Cu2MgSnTe4 (copper magnesium tin telluride) (P-42m) | r2SCAN+rVV10 | vibrational entropy (50 K) 59.2 J/(mol K) | vibrational entropy (100 K) 140.8 J/(mol K) | vibrational entropy (200 K) 256.8 J/(mol K) | vibrational entropy (298 K) 331.2 J/(mol K) | vibrational entropy (600 K) 468.0 J/(mol K) | vibrational entropy (1000 K) 569.6 J/(mol K)
B2 CoZr, (1 1 0)-oriented surface, 6.7 Å film | PBEsol+DMFT (remark: not the ground state) | electronic heat capacity coefficient γ 5.152 mJ/(mol K²)
AgCuIn2Te4 (silver copper indium telluride) (I-42m) | r2SCAN+rVV10 | isochoric heat capacity (50 K) 98.4 J/(mol K) | isochoric heat capacity (100 K) 158.4 J/(mol K) | isochoric heat capacity (200 K) 187.2 J/(mol K) | isochoric heat capacity (298 K) 193.6 J/(mol K) | isochoric heat capacity (600 K) 198.4 J/(mol K) | isochoric heat capacity (1000 K) 199.2 J/(mol K)
Ba4Hf3O10 (barium hafnium oxide) (I4/mmm) | a learned potential, quasi-harmonic to first order, at constant pressure, without any electrons' part, on a structure that the potential relaxed and DFT didn't | heat capacity at constant pressure at 300 K by a learned potential 359 J/(mol K)
Sc6GaBi2 (P-62m) | r²SCAN | energy above hull 0.0 meV/atom | cohesive energy 4.14 eV/atom | states at Fermi level 0.66 per eV per atom | unenhanced Sommerfeld coefficient 14.04 mJ/(mol K²) | density 5.88 g/cm³ | formation energy with spin-orbit coupling -0.608 eV/atom
Ca2LaPt9 intermetallic (R-3m) | r²SCAN | energy above hull 1 meV/atom | cohesive energy 5.86 eV/atom | states at Fermi level 0.59 per eV per atom | unenhanced Sommerfeld coefficient 16.7 mJ/(mol K²) | density 14.68 g/cm³ | formation energy with spin-orbit coupling -0.899 eV/atom
Hf4ZnN2S (P-6m2) | r²SCAN | energy above hull 113 meV/atom | cohesive energy 6.29 eV/atom | states at Fermi level 0.29 per eV per atom | unenhanced Sommerfeld coefficient 5.52 mJ/(mol K²) | density 11.72 g/cm³ | formation energy with spin-orbit coupling -1.354 eV/atom
Rb2Zn3S4 (rubidium zinc sulfide) (Ibam) | r²SCAN | isochoric heat capacity (50 K) 81.0 J/(mol K) | isochoric heat capacity (100 K) 144.0 J/(mol K) | isochoric heat capacity (200 K) 194.4 J/(mol K) | isochoric heat capacity (298 K) 209.7 J/(mol K) | isochoric heat capacity (600 K) 220.5 J/(mol K) | isochoric heat capacity (1000 K) 223.2 J/(mol K)
Nb6CN2 (P312) | PBEsol+DMFT | electronic heat capacity coefficient γ 7.704 mJ/(mol K²)
Sr2NiO3Cl (P4/nmm) | PBEsol+DMFT | electronic heat capacity coefficient γ 35.245 mJ/(mol K²)
Zr8Cu3Zn intermetallic (P4/mmm) | r²SCAN | energy above hull 6 meV/atom | cohesive energy 5.03 eV/atom | states at Fermi level 0.67 per eV per atom | unenhanced Sommerfeld coefficient 19.0 mJ/(mol K²) | density 6.97 g/cm³
BaAg2InSe4 (barium silver indium selenide) (I-42m) | r2SCAN+rVV10 | energy above hull 20 meV/atom | cohesive energy 3.64 eV/atom | states at Fermi level 0.41 per eV per atom | unenhanced Sommerfeld coefficient 7.68 mJ/(mol K²) | density 6.08 g/cm³
Ni2CuS6 (C2/m), on the lattice of Ni2CuSe6 | PBEsol+DMFT | electronic heat capacity coefficient γ 9.117 mJ/(mol K²)
TiN (titanium nitride) | r²SCAN | mean linear thermal expansion coefficient at 300 K 6.954 10⁻⁶/K | mean Grüneisen parameter at 300 K 1.889 | heat capacity at constant pressure at 300 K 37.80 J/(mol K) | entropy at 298.15 K 30.78 J/(mol K); vs experimental value: linear thermal expansion coefficient 9 10⁻⁶/K (rocksalt), heat capacity 36.8 J/(mol K) (cubic), standard entropy 7.24 cal/(mol K) (NaCl type, 298 K)
Pt5NiZn4 (P4/mmm) | PBEsol+DMFT | electronic heat capacity coefficient γ 18.71 mJ/(mol K²)
Cr2N (chromium nitride) (P21/c) | r²SCAN | energy above hull 144 meV/atom | cohesive energy 4.35 eV/atom | states at Fermi level 0.16 per eV per atom | unenhanced Sommerfeld coefficient 1.11 mJ/(mol K²) | density 6.23 g/cm³; vs experimental value: Cr2N (hexagonal, P-31m): cohesive energy 4.78 eV per atom (atomization enthalpy at 298 K, thermochemical cycle), density 6.51 g/cm³ (theoretical)